Simulation summary

GGA-PBEsol run on SiTaTi [Cmcm, orthorhombic] finished: unit cell volume (Z = 4) = 186.2 Å³
HSE06 run on Ag2CaO4Sr [C2/m, monoclinic] finished: cell volume V (32 atoms) = 467.4 Å³
r²SCAN run on AlCuNiPd [I-4m2, tetragonal] finished: unit cell volume = 99.84 Å³, number of formula units Z = 2
PET-OMat-S (machine-learned potential) run on IrNiPt2Si2 [R-3m, rhombohedral] finished: unit-cell volume (hexagonal axes) = 274.7 Å³, number of formula units Z = 3
AM05 run on HfZr2GeO8 [Cm] finished: cell volume (Z = 2) = 322.1 Å³
r²SCAN run on AlHf3N2 [P63/mmc, hexagonal] finished: cell volume = 170.9 Å³, number of formula units Z = 2
LDA run on CuFe2Zr3 [P4/mmm, tetragonal] finished: unit cell volume = 91.74 Å³, number of atoms in the cell = 6
r²SCAN run on Ag4Au5Bi [P4/mmm, tetragonal] finished: conventional cell volume = 187.9 Å³, number of atoms in the cell = 10
LDA run on gamma''-NbNi3 [I4/mmm] finished: conventional cell volume (Z = 2) = 92.32 Å³, volume per atom = 11.54 Å³
r²SCAN run on GaInN2 [Pmc21, orthorhombic] finished: cell volume V = 106.7 Å³, number of formula units Z = 2, volume per atom = 13.34 Å³
PET-OMAD-S (machine-learned potential) run on LaYZn2In2 [P-3m1] finished: volume of the unit cell (Z = 1) = 140.3 Å³
r²SCAN run on α-Sn finished: unit cell volume = 283.4 Å³, number of atoms in the cell = 8, volume per atom = 35.42 Å³
HSE06+D3 run on CaCsGaTe3 [Cmcm, orthorhombic] finished: volume of the conventional unit cell = 839.8 Å³, number of formula units Z = 4
GGA-PBEsol run on Al3CuIrMo3 [P3m1, trigonal] finished: conventional cell volume (8 atoms) = 123.5 Å³
vdW-DF run on P [P2/m, monoclinic] finished: cell volume V = 91.49 Å³, number of atoms in the cell = 4, volume per atom = 22.87 Å³
LDA run on SrZnSn [P-6m2] finished: unit cell volume = 79.57 Å³, number of atoms in the cell = 3
HSE06 run on BaCo2O4 [P21/m, monoclinic] finished: cell volume V (Z = 2) = 170.7 Å³
r²SCAN run on Fe8Ga [I4/mmm, tetragonal] finished: unit cell volume = 215.5 Å³, number of formula units Z = 2
r2SCAN+rVV10 run on Rb6O2BrCl [Cmmm] finished: volume of the conventional unit cell = 618.6 Å³, number of formula units Z = 2
r2SCAN+rVV10 run on RhSbSe5Zr [C2/m, monoclinic] finished: unit cell volume = 770.6 Å³, number of formula units Z = 4, volume per atom = 24.08 Å³
r²SCAN run on AuPd4Se8 [F-43m, cubic] finished: volume of the unit cell = 1187 Å³, number of atoms in the cell = 52, volume per atom = 22.82 Å³
r²SCAN run on AgAl6 [R-3, rhombohedral] finished: conventional cell volume (hexagonal axes, 21 atoms) = 341.3 Å³
LAK run on Ag2MgSn [P4/mmm, tetragonal] finished: unit cell volume (Z = 1) = 83.92 Å³
HSE06 run on RhCo5 [P4/mmm] finished: cell volume V = 71.40 Å³, number of formula units Z = 1